Pb₂ZrTiO₆ (P4mm)
functional: r2SCAN
hole Frohlich coupling: 2.33
hole polaron binding: 123 meV
hole polaron mass: 0.93 m_e
mean longitudinal polar phonon: 52 meV

K₃SbTe₃ (P2₁3)
functional: r²SCAN+rVV10 and r²SCAN
hole Frohlich coupling: 6.83
mean longitudinal polar phonon: 15 meV

Zr2Ni2AlBi (I-42d)
functional: r2SCAN
hole Frohlich coupling: 0.315
hole polaron binding: 9.7 meV
mean longitudinal polar phonon: 31 meV

AgAlGeS₄ (I-4)
functional: r2SCAN
hole Frohlich coupling: 1.52
hole polaron binding: 57 meV
hole polaron mass: 1.8 m_e
mean longitudinal polar phonon: 37 meV

Ba5SrS6 (C2/m)
functional: r²SCAN+rVV10 and r²SCAN
hole Frohlich coupling: 2.96
hole polaron binding: 100 meV
hole polaron mass: 1.8 m_e
mean longitudinal polar phonon: 32 meV

LaBi₃Ti₃O₁₂ (Pc)
functional: r2SCAN
hole Frohlich coupling: 6.28
mean longitudinal polar phonon: 61 meV

TiNbSbO₆ (P-1)
functional: r2SCAN
hole Frohlich coupling: 2.62
hole polaron binding: 217 meV
mean longitudinal polar phonon: 79 meV

Al₂SbP (I-42d)
functional: r²SCAN+rVV10 and r²SCAN
hole Frohlich coupling: 0.229
hole polaron binding: 12 meV
mean longitudinal polar phonon: 52 meV

CaLa₂ZrO₆ (R-3)
functional: r2SCAN
hole Frohlich coupling: 5.14
hole polaron binding: 313 meV
mean longitudinal polar phonon: 57 meV

Dion–Jacobson layered perovskite CsLaNb₂O₇
functional: r2SCAN
hole Frohlich coupling: 6.87
mean longitudinal polar phonon: 57 meV

Cu₂MgSiTe₃S (Cm)
functional: r²SCAN+rVV10 and r²SCAN
hole Frohlich coupling: 0.361
hole polaron binding: 12 meV
mean longitudinal polar phonon: 33 meV

Ca₄TeSe₃ (P2/c)
functional: r²SCAN+rVV10 and r²SCAN
hole Frohlich coupling: 1.53
hole polaron binding: 48 meV
hole polaron mass: 0.69 m_e
mean longitudinal polar phonon: 31 meV

wurtzite AlAs (P63mc)
functional: r2SCAN
hole Frohlich coupling: 0.322
hole polaron binding: 16 meV
hole polaron mass: 0.84 m_e
mean longitudinal polar phonon: 49 meV

BaCeO3 (Pnma)
functional: r2SCAN
hole Frohlich coupling: 3.41
hole polaron binding: 218 meV
hole polaron mass: 3.8 m_e
mean longitudinal polar phonon: 61 meV

Ca2MgCrN4 (Pmn21)
functional: r2SCAN
hole Frohlich coupling: 2.15
hole polaron binding: 154 meV
hole polaron mass: 3.2 m_e
mean longitudinal polar phonon: 69 meV

ZnNiPt2O6 (Cmmm)
functional: r²SCAN+U
hole Frohlich coupling: 0.975
hole polaron binding: 34 meV
hole polaron mass: 1.4 m_e
mean longitudinal polar phonon: 35 meV

post-aragonite BaCO₃
functional: r2SCAN
hole Frohlich coupling: 8.12
mean longitudinal polar phonon: 40 meV